Calculated properties

AlInN2(100) [wurtzite (11-20)] with a Sn(100) overlayer; r2SCAN+rVV10; shortest distance across: 2.19 Å; interface dipole: 0.61 eV
KGeAs in P63mc, #186; PET-OMAD-S (machine-learned potential); lowest optical phonon at the zone centre (negative if imaginary): 45.99 cm⁻¹